Computed values

| crystal | symmetry | theory | remark | result |
|---|---|---|---|---|
| TaNbNiP | P21/m | r²SCAN | - | volume of the unit cell (Z = 2) 114.7 Å³; volume per atom 14.34 Å³ |
| RbIn2Te4 | P-1 | r²SCAN+rVV10 | - | volume of the unit cell (Z = 2) 555.7 Å³; volume per atom 39.69 Å³ |
| Mo2IrB2 | Pnnm | r²SCAN | - | volume of the unit cell 224.0 Å³; number of atoms in the cell 20 |
| TiAg2Ga | P63/mmc | r²SCAN+SOC | - | volume of the unit cell 138.0 Å³; number of atoms in the cell 8; volume per atom 17.25 Å³ |
| MgZnLa2In2 | Cmme | GGA-PBEsol | doubtful: it relaxed to a cell whose proportions differ from the given one's by over 8% | volume of the unit cell (24 atoms) 638.4 Å³ |
| Al3PAs2 | P3m1 | GFN1-xTB (tight binding) | - | volume of the unit cell (Z = 1) 129.1 Å³ |
| HfAuNiZn | F-43m | r²SCAN | - | volume of the unit cell 250.4 Å³; number of formula units Z 4; volume per atom 15.65 Å³ |
| Mn2Co3NiGe2 | I-42d | r²SCAN | - | volume of the unit cell 376.0 Å³; number of atoms in the cell 32 |